[r2SCAN+rVV10 with HSE06 band edges] InSbS (C2/m, monoclinic), S vacancy defect, in the growth that favours it most: formation energy at the VBM for charge state +2 = 1.69 eV, formation energy at the VBM for charge state 0 = 1.55 eV, formation energy at the VBM for charge state -1 = 2.68 eV, formation energy at the VBM for charge state -2 = 3.83 eV
[r²SCAN] TaCrP (P-62m, hexagonal): nearest-neighbour Cr–P distance = 2.34 Å, nearest-neighbour Ta–P distance = 2.58 Å
[r2SCAN+rVV10 with HSE06 band edges] MoTeSe on ZrSSe: conduction band offset E_c(MoTeSe) − E_c(ZrSSe) = 0.720 eV
[LDA] InGa4AlN6 (P3) (remark: doubtful: it includes the strain energy of another functional's geometry): formation energy = -1.00 eV atom⁻¹
[HSE] ordered In0.5Al0.5S (Ima2, orthorhombic), Ge incorporated on the Al sublattice, 1 in 8 (remark: doubtful): computed largest energy gap near the Fermi level = 0.572 eV
[MACE-MPA-0+D3(BJ) (machine-learned potential)] VSe2H, 2D sheet, two layers, turned 180°, Se over H: interlayer binding energy of the bilayer = 0.514 J/m2
[GGA-PBEsol] Cd3SeTe2 (P63mc, hexagonal): lowest zone-center optical phonon frequency (negative if imaginary) = 18.30 cm⁻¹, orientation-averaged phonon thermal conductivity at room temperature = 3.672 W m-1 K-1, basal-plane (⊥ c) lattice thermal conductivity at room temperature = 3.750 W m-1 K-1, lattice thermal conductivity parallel to c (300 K) = 3.517 W m-1 K-1, mean κ_lat of the monoisotopic crystal at room temperature = 3.722 W m-1 K-1
[r2SCAN+rVV10] AlTiS3 (R32, rhombohedral): mean atomic volume = 17.8 A^3/atom
[r2SCAN + SOC] ordered Cd0.8Zn0.2Te (R3m, rhombohedral) (remark: The undoped crystal's own electrons and holes change the coefficient by 10 μV/K or more up to 10¹⁸ per cm³ at 900 K, and the second set's often at heavier doping and lower temperature too. Those values hang on the gap, and on giving electrons and holes the same relaxation time. r2SCAN usually makes a gap too narrow. HSE06 gives these bands a gap of 1.28 eV): intrinsic Seebeck coefficient at 600 K = -553 μV K⁻¹, intrinsic Seebeck coefficient at 900 K = -367 μV K⁻¹
[r²SCAN] Ni4In3Ga2 (C2/m): Ni 3d contribution to N(E_F) in states per eV per Ni atom = 0.43, In 5s contribution to N(E_F) in states per eV per In atom = 0.047, In 5p contribution to N(E_F) in states per eV per In atom = 0.29, Ga 4s contribution to N(E_F) in states per eV per Ga atom = 0.074, Ga 4p contribution to N(E_F) in states per eV per Ga atom = 0.20
[r²SCAN] Na2NpVO6 (C2/m, monoclinic): modulus of the Np atomic spin moment with SO coupling = 0.90 μ_B, modulus of the V atomic spin moment with SO coupling = 0.71 μ_B
[a learned potential, harmonic, on a structure that the potential relaxed and DFT didn't] LiBaLaIrO6 (F-43m, cubic): lowest Γ-point optical phonon frequency from a machine-learned potential (negative if imaginary) = -164 cm⁻¹, highest Γ-point phonon frequency without LO-TO splitting (machine-learning potential) = 760 cm⁻¹, lowest cell-doubling zone-boundary phonon frequency (MLIP, imaginary modes shown as negative) = -116 cm⁻¹, frequency of the most unstable phonon mode with a machine-learned interatomic potential (negative, or 0 if all modes are stable) = -164 cm⁻¹, phonon ω_max (MLIP) = 760 cm⁻¹
[r²SCAN] ThAu2 (P6/mmm, hexagonal): resistivity ρ at 300 K = 22.0 μΩ-cm
[r2SCAN+rVV10] Ti0.68Zr0.32O2 glass (remark: a learned potential made the glass): vibrational specific heat (harmonic, T = 100 K) = 0.210 J/(g K), vibrational specific heat (harmonic, T = 150 K) = 0.343 J/(g K), vibrational specific heat (harmonic, T = 200 K) = 0.448 J/(g K), vibrational specific heat (harmonic, T = 250 K) = 0.527 J/(g K), vibrational specific heat (harmonic, T = 300 K) = 0.586 J/(g K), vibrational specific heat (harmonic, T = 400 K) = 0.661 J/(g K)
[r2SCAN+rVV10] ordered SiSe1.5S0.5 (Cm, monoclinic): valence-band separation E_v1 − E_v2 = 0.67 eV
[r2SCAN+rVV10] ScB2(10-11) [P6/mmm] deposited on GdGaO3(001) [Pnma] (remark: this method failed a lab check: work of separation): work of separation = 2.44 J/m2
[HSE] SrMgRu2O8 (P-3m1, trigonal): computed minimum direct band gap = 2.53 eV
[r²SCAN] Nb3C2P (P63/mmc, hexagonal): modulus of rigidity = 154 GPa, elastic modulus (E) = 386 GPa, transverse contraction ratio = 0.25, mass density = 7.24 g/cm³, modulus of hydrostatic compression = 257 GPa, universal anisotropy factor A_U = 0.38
[GGA-PBEsol] Be2HgZnS4 (P3m1, trigonal): formation energy = -0.71 eV atom⁻¹
[PET-OMat-S (machine-learned potential)] Co3Ag2Cu3 (P3m1, trigonal): mean atomic volume = 13.1 A^3/atom
[r²SCAN] SrZn4 (I4/mmm, tetragonal): unscreened free-carrier plasma energy ħω_p = 6.20 eV, unscreened plasma energy (minimum over polarisation directions) = 5.80 eV, lowest bulk plasmon energy = 10.82 eV, plasmonic quality factor −ε_1/ε_2 at 633 nm = 0.98, solar absorptance of an opaque sample = 27 %, light transmittance τ_v of a 10 nm layer = 26 %
[r2SCAN+DMFT at 600 K with a fixed double counting] YCoC (P42/mmc, tetragonal), double counting: fixed, bands: r2scan, kelvin: 600: magnetic-ion contribution to the states at the poorer edge of the DMFT gap (0 if there is no gap or a wide band sets it) = 0.00 %
[PET-OMat-S (machine-learned potential)] RbGeAs (P3m1): lowest zone-center optical phonon frequency (negative if imaginary) = 65.51 cm⁻¹
[r²SCAN] La2YScO6 (P-6m2, hexagonal): static dielectric constant = 19.9
[r²SCAN] Fe2GaAl (Pmmm): modulus of rigidity = 70 GPa
[r²SCAN] HfZrO4 (P21): electron effective mass = 2.60 m0
[r2SCAN+D4] Li2TlAlSe4 (I-4, tetragonal), neutral Li vacancy defect (site 2 of 2), 32-atom cell: total magnetic moment per cell = 1 μ_B, largest local spin magnetic moment μ_spin = 0.139 μ_B
[r²SCAN] La3Sc (I4/mmm): elastic stiffness C11 = 43.3 GPa, elastic stiffness C12 = 23.1 GPa, elastic stiffness C13 = 22.4 GPa, elastic stiffness C33 = 48.9 GPa, elastic stiffness C44 = 27.1 GPa, elastic stiffness C66 = 25.3 GPa
[HSE06 + SOC] ordered Cd0.5Zn0.5Te (P-4m2, tetragonal): intrinsic Seebeck coefficient at 900 K = -547 μV K⁻¹
[r²SCAN] Y3Ni2 (Cmmm, orthorhombic): elastic stiffness C44 = 25.4 GPa, elastic stiffness C55 = 26.6 GPa, elastic stiffness C66 = 37.9 GPa
[GGA-PBEsol] Zn2HfPbO6 (R3, rhombohedral): computed bandgap = 1.03 eV
[r²SCAN] MgMo2O7 (P21/c, monoclinic), (001) facet, outermost layer O, subsurface O and MgO2: outward relaxation of surface O atoms relative to the slab center = -0.25 Å